formula & symmetry & theory & result \\
\hline
In$_{7}$As$_{3}$Te$_{6}$ & F222 & hybrid DFT (HSE06) & volume of the unit cell 2162 Å³; number of atoms in the cell 64 \\
La$_{3}$CuGe & C2/m & DFT (r2SCAN) & volume of the unit cell (20 atoms) 586.0 Å³ \\
Ag$_{16}$InGa$_{8}$Al$_{7}$Te$_{32}$ & I$\bar{4}$ & r2SCAN+rVV10 & volume of the unit cell 3898 Å³; number of formula units Z 2 \\
GaAl5Sb2As4 & Pmm2 & PET-MAD-S 1.6 (machine-learned potential) & volume of the unit cell (Z = 1) 299.0 Å³ \\
CaCoO2 & P4/mmm & SevenNet-l3i5 (machine-learned potential) & volume of the unit cell 48.86 Å³; number of atoms in the cell 4 \\
Ta2MoCo9 & R-3m & SevenNet-l3i5 (machine-learned potential) & volume of the unit cell (hexagonal axes, 36 atoms) 427.3 Å³; volume per atom 11.87 Å³ \\
Zn$_{4}$SSe$_{2}$Te & Pmm2 & Stillinger-Weber (force field) & volume of the unit cell (8 atoms) 188.8 Å³ \\
HfZrV2Ge2 & I4mm & HISS & volume of the unit cell 196.8 Å³; number of formula units Z 2 \\
Kr & P6$_{3}$/mmc & r2SCAN+D3(BJ) & volume of the unit cell (2 atoms) 92.67 Å³ \\
LaRuRh2B & P4/mmm & DFT (r2SCAN) & volume of the unit cell 77.09 Å³; number of formula units Z 1 \\
LaYO$_{2}$Te & I4mm & B3PW91 & volume of the unit cell (10 atoms) 207.8 Å³; volume per atom 20.78 Å³ \\
B2 HfOs & - & DFT (PBE) & volume of the unit cell (Z = 1) 34.47 Å³ \\
AcPdScSe$_{3}$ & P2$_{1}$/m & DFT (r2SCAN) & volume of the unit cell (12 atoms) 284.0 Å³; volume per atom 23.67 Å³ \\
AlB2-type NbB$_{2}$ & P6/mmm & DFT (r2SCAN) & volume of the unit cell (Z = 1) 27.68 Å³ \\
C30H36Br2N2O4 & P-1 & r2SCAN+rVV10 & volume of the unit cell (Z = 1) 674.9 Å³; volume per atom 9.120 Å³ \\
T2-MgAl$_{2}$C$_{2}$ & - & DFT (PBE) & volume of the unit cell 58.16 Å³; number of formula units Z 1 \\
MgCdTe2 & I-42d & DFT (PBEsol) & volume of the unit cell (16 atoms) 540.7 Å³ \\
Li$_{4}$ZrO$_{4}$ & Cmcm & DFT (r2SCAN) & volume of the unit cell 380.5 Å³; number of atoms in the cell 36; volume per atom 10.57 Å³ \\
FeB-type TiSi & Pnma & DFT (r2SCAN) & volume of the unit cell (8 atoms) 117.9 Å³ \\
Sc$_{5}$MgRu$_{4}$ & P4/mmm & DFT (r2SCAN) & volume of the unit cell (10 atoms) 178.5 Å³; volume per atom 17.85 Å³ \\
Sc$_{2}$Se$_{2}$Te & Immm & WC & volume of the unit cell 257.8 Å³; number of atoms in the cell 10 \\
CsAgSe & P6$_{3}$/mmc & hybrid DFT (HSE06) & volume of the unit cell (6 atoms) 197.3 Å³ \\
NaAlH$_{4}$ & I4$_{1}$/a & r2SCAN+D3(BJ)-ATM & volume of the unit cell 263.8 Å³; number of atoms in the cell 24 \\
ZnInAsS & R3m & PET-MAD-S 1.6 (machine-learned potential) & volume of the unit cell (hexagonal axes, Z = 3) 291.5 Å³ \\
Cd3Zn2S2Se3 & R3m & DFT (PBEsol) & volume of the unit cell (hexagonal axes, 30 atoms) 731.0 Å³ \\
TaNbO$_{5}$ & Cm & hybrid DFT (HSE06) & volume of the unit cell (14 atoms) 249.7 Å³ \\
Ca$_{4}$MgS$_{5}$ & Immm & mBEEF & volume of the unit cell 450.7 Å³; number of atoms in the cell 20; volume per atom 22.54 Å³ \\
GaAlN$_{2}$ & Cm & DFT (PBEsol) & volume of the unit cell 174.6 Å³; number of formula units Z 4 \\
Na$_{3}$TiV$_{2}$O$_{6}$ & C2/m & r2SCAN+U & volume of the unit cell (Z = 2) 253.2 Å³; volume per atom 10.55 Å³ \\
In$_{3}$Se$_{2}$S$_{2}$ & C2/m & DFT (r2SCAN) & volume of the unit cell 704.2 Å³; number of atoms in the cell 28; volume per atom 25.15 Å³ \\
Mn$_{5}$Sc$_{3}$Ti$_{4}$O$_{16}$ & P1 & r2SCAN+U & volume of the unit cell (Z = 1) 333.2 Å³; volume per atom 11.90 Å³ \\
ScPt$_{6}$Bi & P4/mmm & DFT (PBEsol) & volume of the unit cell (Z = 1) 131.1 Å³; volume per atom 16.39 Å³ \\